* tetragonal PrSbTe (space group P4/nmm): MACE-MPA-0 (machine-learned potential) unit cell volume (Z = 2) 184.3 Å³
* Pb (space group Fm-3m): PET-OMat-S (machine-learned potential) unit cell volume (4 atoms) 130.0 Å³
* rhombohedral AgPuCl6 (space group R-3): r2SCAN+rVV10 unit cell volume (hexagonal axes) 624.7 Å³, number of atoms in the cell 24, volume per atom 26.03 Å³
* Pb3Ge5Se2Te6 (space group Cm): PET-OMat-S (machine-learned potential) unit cell volume 965.9 Å³, number of formula units Z 2, volume per atom 30.18 Å³
* tetragonal Pd5GaSe (space group P4/mmm): r2SCAN unit cell volume 110.9 Å³, number of atoms in the cell 7
* alpha-Mg3Bi2 (space group P-3m1): MACE-MPA-0+D3(BJ) (machine-learned potential) unit cell volume (5 atoms) 137.5 Å³
* tetragonal SrNi3S4 (space group I-42m): PBEsol unit cell volume 285.1 Å³, number of atoms in the cell 16
* orthorhombic Mn2Fe2PtNi3 (space group Amm2): PET-OMat-S (machine-learned potential) unit cell volume (16 atoms) 199.1 Å³
* tetragonal Rh3NiAl2 (space group P4/mmm): PBEsol unit cell volume (6 atoms) 77.06 Å³, volume per atom 12.84 Å³
* Sc2Pd4ZnGa (space group P4/mmm): PBEsol unit cell volume (8 atoms) 124.0 Å³
* L10 PtNi (space group P4/mmm): PBEsol unit cell volume 25.47 Å³, number of atoms in the cell 2, volume per atom 12.74 Å³
* rhombohedral MgZn6Se5Te2 (space group R3m): PBEsol unit cell volume (hexagonal axes) 1030 Å³, number of formula units Z 3, volume per atom 24.53 Å³
* cubic Y4PtGa12 (space group Im-3m): r2SCAN unit cell volume 630.0 Å³, number of formula units Z 2
* tetragonal Rh4Zn3Al (space group I4/mmm): r2SCAN unit cell volume (Z = 2) 212.0 Å³
* orthorhombic NiIr2 (space group Immm): PET-OMat-S (machine-learned potential) unit cell volume 80.13 Å³, number of atoms in the cell 6, volume per atom 13.35 Å³
* triclinic Mg2Cd2Se2TeS (space group P1): mBEEF unit cell volume 226.4 Å³, number of formula units Z 1, volume per atom 28.30 Å³
* InTe (space group R3m): PBE+D3(BJ) unit cell volume (hexagonal axes, 12 atoms) 422.1 Å³
* monoclinic Rb3HgNp3S8 (space group C2/m): r2SCAN+rVV10 unit cell volume (Z = 4) 1741 Å³
* hexagonal MnBe4Al (space group P63mc): r2SCAN unit cell volume 114.5 Å³, number of formula units Z 2, volume per atom 9.540 Å³
* tetragonal ScCo2Ag (space group P4/mmm): MACE-MPA-0 (machine-learned potential) unit cell volume 58.17 Å³, number of formula units Z 1
* orthorhombic In4AlAs5 (space group Imm2): revPBE0 unit cell volume (20 atoms) 551.7 Å³, volume per atom 27.59 Å³
* tetragonal CeAuAl3 (space group I4mm): r2SCAN unit cell volume 203.7 Å³, number of formula units Z 2
* triclinic W6Mo3Cr3C7N5 (space group P1): r2SCAN (remark: doubtful: the cells may be in different spin or electronic states, so their differences needn't come from the stated change) unit cell volume 234.3 Å³, number of formula units Z 1, volume per atom 9.761 Å³
* tetragonal LaNiGe (space group P4/nmm): r2SCAN unit cell volume 125.8 Å³, number of formula units Z 2
* La2Mg2Ru (space group I4/mmm): r2SCAN unit cell volume (10 atoms) 263.7 Å³
* orthorhombic NaLaTi2O6 (space group Cmmm): MACE-MPA-0 (machine-learned potential) unit cell volume 237.3 Å³, number of atoms in the cell 20
* BrF (space group P1): r2SCAN+rVV10 unit cell volume (6 atoms) 129.2 Å³
* rhombohedral CsBiS2 (space group R3m): LDA unit cell volume (hexagonal axes, 12 atoms) 346.3 Å³
* orthorhombic W2Ru3Ir3 (space group Amm2): r2SCAN unit cell volume (16 atoms) 227.4 Å³
* tetragonal Rb2HgSnTe4 (space group I-42m): r2SCAN+rVV10 unit cell volume 573.0 Å³, number of atoms in the cell 16
* trigonal TaBiI (space group P3m1): LDA unit cell volume 78.32 Å³, number of formula units Z 1
* rhombohedral Ba2Mg3Al (space group R-3m): OFR2 unit cell volume (hexagonal axes) 547.6 Å³, number of formula units Z 3